Crystal	Symmetry	Method	Result
Ir2Ga	P2/m	r²SCAN	unit cell volume (6 atoms) 84.30 Å³
FeSi2	P4/mmm	r²SCAN	unit cell volume (Z = 1) 36.69 Å³
Sc2RhSn	P4/mmm	r²SCAN	unit cell volume (4 atoms) 78.48 Å³
PTeO3F3	Cc	r²SCAN	unit cell volume (32 atoms) 499.2 Å³
ordered Mg0.75Cd0.25	Pm-3m	LDA	unit cell volume 81.63 Å³; number of atoms in the cell 4; volume per atom 20.41 Å³
Ba2PtCuZn6	R-3m	PET-OMat-S (machine-learned potential)	unit cell volume (hexagonal axes, Z = 3) 679.8 Å³
Ba2Pt6Si	C2/m	PBEsol	unit cell volume (Z = 2) 344.9 Å³
HfNbTi2O8	Cmm2	SevenNet-0 (machine-learned potential)	unit cell volume (Z = 2) 279.2 Å³; volume per atom 11.63 Å³
rutile-type manganese(II) fluoride	-	PBEsol	unit cell volume (Z = 2) 77.15 Å³
Y2PaCH4	R3m	r²SCAN	unit cell volume (hexagonal axes, 24 atoms) 309.6 Å³; volume per atom 12.90 Å³
Sr3NiC6	P63/m	r²SCAN	unit cell volume (Z = 2) 393.4 Å³
rock-salt scandium nitride	-	r²SCAN0	unit cell volume 90.24 Å³; number of formula units Z 4; volume per atom 11.28 Å³